{"compound": "Mo5Mn", "space_group": "Cmmm", "method": "r²SCAN", "magnon bandwidth [meV]": 300}